Simulation summary

Calculations on IrNaSe₂ (space group R3m, rhombohedral) with PBEsol0 yield a theoretical bandgap energy of 2.27 eV.

Calculations on the O vacancy (V_O) in Nb₂O₁₄S₃ (space group Pna2₁, orthorhombic) (position 4a, x/a = 0.12, y/b = 0.65, z/c = 0.23) with r2SCAN with HSE06 band edges yield a number of unpaired electrons in the +2 charge state of 0.00, a number of unpaired electrons in the +1 charge state of 1 and a number of unpaired electrons in the 0 charge state of 2.

With r2SCAN, we obtain for Hf₂K₂O₅ (space group Pnna, orthorhombic) a ΔE_hull of 5 meV/atom, an atomisation energy per atom of 6.30 eV/atom, a mass per unit volume of 6.33 g cm⁻³ and an E_form (SOC) of -3.115 eV/atom.

Calculations on electrons in Ba2WS5 (space group I4mm) with HSE06 with spin–orbit coupling yield a thermopower at 300 K for a doping level of 1e+18 cm⁻³ of -500 uV/K, a thermopower at 300 K for a doping level of 1e+19 cm⁻³ of -304 uV/K, a thermopower at 300 K for a doping level of 1e+20 cm⁻³ of -129 uV/K and a thermopower at 300 K for a doping level of 1e+21 cm⁻³ of -37 uV/K.

With r2SCAN, we obtain for ReSi₂₄Ta₁₁ (space group C2, monoclinic) a mean atomic volume of 14.3 Å^3/atom.

With r2SCAN, we obtain for alpha-lithium orthoborate an average electron effective mass of 0.72 m_0.

With GAM, we obtain for S₂Se₂Sn₅Te (space group R3m, rhombohedral) (remark: doubtful: it relaxed to a cell whose proportions differ from the given one's by over 8%) a mean atomic volume of 33.1 Å^3/atom.

Calculations on a GaAsP (P fraction 0.625)/GaP heterostructure, coherently strained to (001)-oriented GaP with HSE06 with spin–orbit coupling yield a conduction band offset ΔE_c (positive if lower in the first layer) of 0.015 eV, a valence band offset ΔE_v (positive if lower in the second layer) of 0.313 eV, a theoretical bandgap of the first layer of 1.890 eV and a theoretical bandgap of the second layer of 2.218 eV.